According to revPBE+D3, bertrandite Be4Si2O7(OH)2 has a unit-cell volume of 593.6 Å³ and a number of formula units Z of 4.